First-principles data

| crystal | symmetry | system | theory | remark | result |
|---|---|---|---|---|---|
| VBe₂CsCl₈ | R3̄ | - | r2SCAN+U+rVV10 | - | net moment 0.2 μB per atom |
| AlPtScSi | C2/m | - | r²SCAN | - | shear modulus 74.1 GPa; Young's modulus 190 GPa; Poisson ratio 0.28; density 7.49 g/cm³; hydrostatic bulk modulus 142 GPa; universal anisotropy index 0.32 |
| CsIH₆ | R3̄m | - | GGA-PBEsol | - | volume 18 Å³ per atom |
| Cr₄YC₄ | I4/m | - | r²SCAN | - | net moment 0.4 μB per atom |
| CoC₆O₂N₆H₈ | C2/m | - | r2SCAN+rVV10 and HSE06 | has imaginary modes | highest polar longitudinal frequency 3367 cm-1 |
| PbAlBHfSe₆ | R3 | - | DFT-LDA | - | volume 24 Å³ per atom |
| bismuth-II | - | - | r2SCAN+rVV10 | - | unscreened plasma energy of free electrons 9.02 eV; least unscreened plasma energy over polarisations 7.26 eV; lowest plasmon 14.91 eV; plasmonic quality −ε1/ε2 at 633 nm 1.2; sunlight absorbed by an opaque piece 19 %; daylight through a 10 nm film 21 % |
| NaLi₃N₄H₈ | I4̄ | - | r²SCAN | - | shear modulus 10.0 GPa; Young's modulus 26.1 GPa; Poisson ratio 0.31; density 1.25 g/cm³; hydrostatic bulk modulus 22.7 GPa; universal anisotropy index 2.4 |
| ZnCu₂FeSr₄Ge₄ | P3m1 | - | r²SCAN | - | net moment 0.0 μB per atom |
| In₆Ag₆La | Immm | - | r²SCAN | - | shear modulus 37.6 GPa; Young's modulus 97.1 GPa; Poisson ratio 0.29; density 8.85 g/cm³; hydrostatic bulk modulus 77.5 GPa; universal anisotropy index 0.14 |
| TaEuNaKO₅ | P4/nmm | at a temperature of 300 K | r²SCAN | - | lattice thermal conductivity (a) 3.6 W/(m K); lattice thermal conductivity (b) 3.6 W/(m K); lattice thermal conductivity (c) 2.3 W/(m K) |
| CrBaF₅ | C2/c | - | r2SCAN+U | - | energy of formation -3.5 eV per atom |